compound & space group & theory & result \\
\hline
Heusler ZrNi2Ga & Fm-3m & GGA-PBEsol & conventional cell volume (16 atoms) 219.9 Å³ \\
Li2CaAu4 & No. 139 & GGA-PBE & conventional cell volume (14 atoms) 267.0 Å³ \\